Computed values

| formula | space group | system | theory | lattice thermal conductivity within one 100 nm grain (a) [W/(m K)] | lattice thermal conductivity within one 100 nm grain (b) [W/(m K)] | lattice thermal conductivity within one 100 nm grain (c) [W/(m K)] |
|---|---|---|---|---|---|---|
| CdV2P4O14 | #2 | for T = 600 K | r2SCAN+U | 1.6 | 1.6 | 1.3 |
| ZnSr3ON2 | #123 | for T = 300 K | DFT (r2SCAN) | 3.9 | 3.9 | 4.0 |
| AlGaCu2Te4 | #121 | for T = 300 K | r2SCAN+rVV10 | 5.7 | 5.7 | 4.0 |
| TaFeLaCaO6 | #7 | for T = 600 K | r2SCAN+U | 1.7 | 1.4 | 1.6 |
| Ga2Se3 | I41md | at 300 K | r2SCAN+rVV10 | 1.7 | 1.7 | 1.1 |
| IrY2O6 | #14 | for T = 600 K | DFT (r2SCAN) | 1.8 | 2.0 | 1.3 |
| Al4VO7 | Cmcm | at 300 K | r2SCAN+U | 7.8 | 8.2 | 13 |
| AuCsSe3 | #15 | for T = 300 K | r2SCAN+rVV10 | 0.74 | 0.32 | 0.54 |
| Ca3Se2S | #164 | for T = 300 K | r2SCAN+rVV10 | 6.8 | 6.8 | 5.1 |
| VMnBiO5 | #2 | for T = 600 K | r2SCAN+U | 1.5 | 1.4 | 1.7 |
| α-terbium sesquisulfide | - | for T = 600 K | DFT (r2SCAN) | 1.3 | 1.9 | 1.2 |
| Zn2NI | #62 | for T = 300 K | DFT (r2SCAN) | 1.5 | 1.8 | 1.3 |
| V2ZrCaO8 | #119 | for T = 600 K | DFT (r2SCAN) | 2.5 | 2.5 | 3.6 |